Computed values

LDA (VWN) predicts that NaGeP [P63mc] has a theoretical smallest direct gap of 1.161 eV.